According to r²SCAN, Heusler SnZrCo$_{2}$ has a density of states at the Fermi energy including spin-orbit interaction of 0.19 per eV per atom.

According to r²SCAN, Pt$_{2}$Ni$_{8}$Fe (#12) has a density of states at the Fermi energy including spin-orbit interaction of 0.82 per eV per atom and a cohesive energy with SOC of 4.76 eV atom⁻¹.

According to r2SCAN+rVV10, CoBaSb$_{2}$ (#63) has a density of states at the Fermi energy including spin-orbit interaction of 0.49 per eV per atom.

At the r2SCAN+rVV10 level, La2YScBi4 (P2/m) shows a density of states at the Fermi energy including spin-orbit interaction of 0.16 per eV per atom.

At the r²SCAN level, IrMgCa (#189) shows a density of states at the Fermi energy including spin-orbit interaction of 0.51 per eV per atom and a cohesive energy with SOC of 3.71 eV atom⁻¹.

At the r²SCAN level, ThV2Si2C (P4/mmm) shows a density of states at the Fermi energy including spin-orbit interaction of 0.54 per eV per atom.

According to r²SCAN, Al$_{4}$Ni$_{5}$Ta (#123) has a density of states at the Fermi energy including spin-orbit interaction of 0.54 per eV per atom and a cohesive energy with SOC of 5.05 eV atom⁻¹.

According to r²SCAN, IrRh$_{2}$Sc (#65) has a density of states at the Fermi energy including spin-orbit interaction of 0.74 per eV per atom and a cohesive energy with SOC of 5.80 eV atom⁻¹.

At the r²SCAN level, MoV$_{2}$Ta$_{3}$ (#65) shows a density of states at the Fermi energy including spin-orbit interaction of 0.84 per eV per atom.

According to r²SCAN, W$_{5}$V$_{8}$ (#166) has a density of states at the Fermi energy including spin-orbit interaction of 0.55 per eV per atom and a cohesive energy with SOC of 5.74 eV atom⁻¹.

According to r²SCAN, Pt$_{3}$NiY$_{2}$Ge$_{4}$ (#115) has a density of states at the Fermi energy including spin-orbit interaction of 0.58 per eV per atom.

At the r2SCAN+rVV10 level, GaIrCa$_{2}$ (#160) shows a density of states at the Fermi energy including spin-orbit interaction of 0.58 per eV per atom.